Compound & Space group & Functional & Remark & Mean electron mass [m_e] \\
\hline
ordered BaSe0.8Te0.2 & Immm & GGA-PBEsol & doubtful & 0.40 \\